Computed values

Compound	Symmetry	System	Theory	Remark	E$_{surf}$ [J m-2]
orthorhombic SrPbTi$_2$O$_6$	Amm2	(011) surface plane	r2SCAN+U	may be polar	1.35